crystal	space group	case	method	remark	result
Br1 H1 K2 O1	P21/m, No. 11	missing oxygen atom (V_O)	HSE	further charges may be stable	trap level Et − Ev (0/2+) 1.80 eV; trap depth Ec − Et (0/2+) 3.37 eV
orthorhombic LaInO3	Pnma	Mg on In's site	r2SCAN with HSE06 band edges	-	trap level Et − Ev (−/0) 0.61 eV; trap depth Ec − Et (−/0) 3.70 eV
Bi4 In2 S9	P-3c1, No. 165	sulfur antisite on the indium site (S_In)	DD-RSH-CAM	-	trap level Et − Ev (−/+) 0.64 eV; trap depth Ec − Et (−/+) 0.60 eV
alpha-quartz SiO2	P3221, No. 154	complex formed by a carbon substitutional on oxygen and a missing oxygen atom (C_O–V_O)	HSE	C_O–v_O(+2) has rearranged away from the named sites; the host may rearrange around C_O–v_O(+2); a lower state of C_O–v_O(+2) may be missing; C_O–v_O(+2) may not be converged; C_O–v_O(+1) has rearranged away from the named sites	trap level Et − Ev (+/2+) 1.07 eV; trap depth Ec − Et (+/2+) 6.71 eV
ordered In0.5Al0.5P	I-42d, No. 122	missing indium atom (V_In)	HSE	further charges may be stable	trap level Et − Ev (+/3+) 0.65 eV; trap depth Ec − Et (+/3+) 1.71 eV; trap level Et − Ev (2−/+) 1.21 eV; trap depth Ec − Et (2−/+) 1.15 eV; trap level Et − Ev (3−/2−) 1.52 eV; trap depth Ec − Et (3−/2−) 0.84 eV
wurtzite InAs	P63mc	As vacancy	DD-RSH-CAM	-	trap level Et − Ev (0/+) 0.56 eV; trap depth Ec − Et (0/+) 0.00 eV
beta-Si3N4	-	complex formed by a missing silicon atom and oxygen in an interstitial position (V_Si–O_i)	PBE0	the host may rearrange around v_Si–O_i(-5); v_Si–O_i(-5) may not be converged; the host may rearrange around v_Si–O_i(-6); v_Si–O_i(-6) may not be converged; v_Si–O_i can rearrange into a lower defect	trap level Et − Ev (6−/5−) 4.64 eV
Al3NO3 glass	-	gallium substitutional on aluminum (Ga_Al), mean over sites	HSE	this method failed its lab check in oxides; a learned potential made the glass; often metastable	trap level Et − Ev (−/0) 4.84 eV; trap depth Ec − Et (−/0) -0.27 eV